{"compound": "TiSnO4", "space_group": "Cm", "system": "interstitial O", "method": "r2SCAN with HSE06 band edges", "remark": "further charges may be stable", "transition level above valence band (0/-2) [eV]": 2.37, "transition level below conduction band (0/-2) [eV]": 1.30}
{"compound": "cerium terbium nitride (CeTb3N4)", "space_group": "P2/c, monoclinic", "method": "HSE06", "remark": "4f moments left out", "sizes of the largest moments within atomic spheres (Ce) [μB]": 0.80}